Calculated properties

formula  symmetry  theory  result
NbV₄O₅  I4/m  r²SCAN+U  cell volume V 223.0 Å³; number of formula units Z 2
cubic Laves phase NaAu₂  -  DFT-PBE  cell volume V (Z = 8) 499.9 Å³
W₃NbS₇Se  P3m1  PBE+D3(BJ)  cell volume V 215.6 Å³; number of formula units Z 1; volume per atom 17.97 Å³
GdSbO4  P2/c  SevenNet-0 (machine-learned potential)  cell volume V 160.8 Å³; number of formula units Z 2; volume per atom 13.40 Å³
ReSSe  P6₃mc  PBE+D3(BJ)  cell volume V (6 atoms) 107.0 Å³; volume per atom 17.83 Å³
Zr3Pt  P63/mmc  MACE-MPA-0 (machine-learned potential)  cell volume V (8 atoms) 164.4 Å³
Ga3Al5N7P  P3m1  DFT-r2SCAN  cell volume V (Z = 1) 187.0 Å³
CrMoO₆  P4/mmm  PET-OMat-S (machine-learned potential)  cell volume V (8 atoms) 107.4 Å³